Simulation summary

Within r2SCAN+rVV10, monoclinic Tl3LaNp2S6 (thallium lanthanum neptunium sulfide) (C2/m) is found to have an atomization energy per atom of 4.87 eV/atom, a mass per unit volume of 7.10 g/cm^3 and a formation energy per atom including spin-orbit coupling of -1.505 eV/atom. Within DFT-r2SCAN, tetragonal Ba-Ca-Cu compound BaCa2Cu (P4/mmm) is found to have an atomization energy per atom of 2.48 eV/atom and a mass per unit volume of 3.27 g/cm^3.